Calculated properties

crystal & space group & theory & formation energy [eV per atom] \\
\hline
Ti2Te & I4/mmm & DFT-r2SCAN & -0.5 \\